{"compound": "NaIn2", "space_group": "No. 227", "method": "PBEsol", "conventional cell volume [Å³]": 650.2, "number of atoms in the cell": 24}